When tetragonal bismuth(III) oxybromide is calculated with a fit to the RPA's screening (on r2SCAN's bands), the inverse screening length is 1.27 Å⁻¹.
We ran a fit to the RPA's screening (on r2SCAN's bands) on AlZnSbSe (space group Pmn2_1, No. 31) and found that its inverse screening length is 1.16 Å⁻¹.
When BeB2S4 (space group I-4, No. 82) is calculated with a fit to the RPA's screening (on r2SCAN's bands), the inverse screening length is 1.39 Å⁻¹.
We ran a fit to the RPA's screening (on r2SCAN's bands) on AgRb2As (space group Cmcm, No. 63) and found that its inverse screening length is 1.13 Å⁻¹.
When GaCsSe2-mC16 is calculated with a fit to the RPA's screening (on r2SCAN's bands), the inverse screening length is 1.16 Å⁻¹.
When MgSiTe5 (space group I-4, No. 82) is calculated with a fit to the RPA's screening (on r2SCAN's bands), the inverse screening length is 1.14 Å⁻¹.
When AgCsH2 (space group I-42d, No. 122) is calculated with a fit to the RPA's screening (on r2SCAN's bands), the inverse screening length is 1.19 Å⁻¹.
We ran a fit to the RPA's screening (on r2SCAN's bands) on NaAl(PO4)F (space group C2/c) and found that its inverse screening length is 1.47 Å⁻¹.